Computed values

According to DFT (PBEsol), hexagonal Zr$_{6}$NiGa$_{2}$ [P$\bar{6}$2m] has a unit cell volume of 173.6 Å³ and a number of atoms in the cell of 9.

According to r2SCAN+rVV10, TlSbO4 [I41md] has a unit cell volume of 308.6 Å³, a number of atoms in the cell of 24 and a volume per atom of 12.86 Å³.